First-principles data

PBE predicts that Na₄SnS₄ in P4̄2₁c has a unit cell volume (18 atoms) of 442.1 Å³. PET-MAD-S 1.6 (machine-learned potential) gives α-Mg₂C₃ a unit cell volume of 126.2 Å³ and a number of atoms in the cell of 10. r2SCAN predicts that Ba₅Hf₄TaN₁₀ in P4/n has a unit cell volume (40 atoms) of 707.6 Å³. LDA gives rocksalt TiC a unit cell volume (8 atoms) of 77.13 Å³. SevenNet-0 (machine-learned potential) predicts that Sc₂LaAlO₆ in R3 has a unit cell volume (hexagonal axes) of 368.6 Å³, a number of formula units Z of 3 and a volume per atom of 12.29 Å³. PET-OMat-S (machine-learned potential) predicts that SnGeC in Imm2 has a unit cell volume of 217.1 Å³ and a number of atoms in the cell of 12. r2SCAN gives KCoTaS₃ in P2₁/m a unit cell volume of 244.8 Å³, a number of atoms in the cell of 12 and a volume per atom of 20.40 Å³. PET-OMAD-S (machine-learned potential) gives HgZn3Se3Te in R3m a unit cell volume (hexagonal axes) of 606.2 Å³ and a number of formula units Z of 3. PBEsol gives Zn2CdHg3S3Te3 in Cm a unit cell volume (Z = 2) of 658.9 Å³. WC predicts that Hg₂Zn₃S₄Se in R3m has a unit cell volume (hexagonal axes) of 681.9 Å³, a number of formula units Z of 3 and a volume per atom of 22.73 Å³. Hartree-Fock gives HgBe₂SSe₂ in P3m1 a unit cell volume (Z = 1) of 125.3 Å³. MACE-MPA-0 (machine-learned potential) gives Zn₂SO in P4̄m2 a unit cell volume (Z = 1) of 63.39 Å³ and a volume per atom of 15.85 Å³. EAM (force field) gives ZrWCu6 in Pmm2 a unit cell volume of 105.2 Å³ and a number of formula units Z of 1. PBEsol predicts that InAlSn₄N₂ in P6̄m2 has a unit cell volume (8 atoms) of 154.6 Å³ and a volume per atom of 19.33 Å³. PBEsol gives MgCePd2P2 in P-3m1 a unit cell volume (6 atoms) of 101.7 Å³. r2SCAN gives TiNbNi2Al4 in Pmm2 a unit cell volume of 114.6 Å³ and a number of formula units Z of 1. PBE+U gives CoNi₅O₈ in F4̄3m a unit cell volume of 564.5 Å³ and a number of atoms in the cell of 56. PBEsol gives V₃Zn in Cmmm a unit cell volume (Z = 2) of 104.3 Å³ and a volume per atom of 13.04 Å³. PET-OMAD-S (machine-learned potential) gives Zn₃CdTe₂Se₂ in Cmm2 a unit cell volume of 424.9 Å³ and a number of atoms in the cell of 16. SevenNet-0 (machine-learned potential) predicts that Zr3Cu4Ga2 in P-62m has a unit cell volume of 145.8 Å³, a number of atoms in the cell of 9 and a volume per atom of 16.20 Å³. PBE predicts that Na₂AgF₄ in Cmmm has a unit cell volume (Z = 2) of 225.8 Å³. HSE06 gives Ta₃MoCo₂Cu₂ in P4mm a unit cell volume (Z = 1) of 116.7 Å³ and a volume per atom of 14.59 Å³. MACE-MPA-0 (machine-learned potential) predicts that Sc4As3S in Cmmm has a unit cell volume of 319.5 Å³ and a number of atoms in the cell of 16. GFN1-xTB (tight binding) predicts that B₅N₂P₂As in Cm has a unit cell volume (Z = 2) of 191.0 Å³. r2SCAN predicts that BaMn(CO₃)₂ in R3̄ has a unit cell volume (hexagonal axes, Z = 3) of 386.7 Å³ and a volume per atom of 12.89 Å³. PBEsol gives Hf₅Cd in P4/mmm a unit cell volume (Z = 1) of 127.4 Å³. LDA gives Ti3S2Se3Te in P3m1 a unit cell volume (Z = 1) of 180.9 Å³ and a volume per atom of 20.10 Å³. PBEsol predicts that CsCl-type SiRu in Pm3̄m has a unit cell volume of 24.75 Å³, a number of formula units Z of 1 and a volume per atom of 12.38 Å³. r2SCAN predicts that HgCd₂S₃ in Cc has a unit cell volume (24 atoms) of 614.2 Å³. HSE06 predicts that Ba₃WO₆ in Fm3̄m has a unit cell volume of 689.6 Å³ and a number of formula units Z of 4. r2SCAN gives Hf₂RuSi₂ in C2/m a unit cell volume of 328.8 Å³ and a number of formula units Z of 4. PBEsol predicts that Au₂CuGa in Fm3̄m has a unit cell volume of 241.2 Å³, a number of formula units Z of 4 and a volume per atom of 15.07 Å³.